{"formula": "YNi4Sn", "sg": "Cmmm", "xc": "DFT-PBEsol", "cell volume V [Å³]": 177.0, "number of formula units Z": 2, "volume per atom [Å³]": 14.75}
{"formula": "Pt5InSi", "sg": "P4/mmm", "xc": "DFT-PBEsol", "cell volume V (7 atoms) [Å³]": 109.8}
{"formula": "InGaNAs", "sg": "Cm", "xc": "revPBE+D3(BJ)", "cell volume V (Z = 4) [Å³]": 294.3}
{"formula": "Fe2PtCo", "sg": "Pmm2", "xc": "PET-OMat-S (machine-learned potential)", "cell volume V [Å³]": 152.1, "number of formula units Z": 3}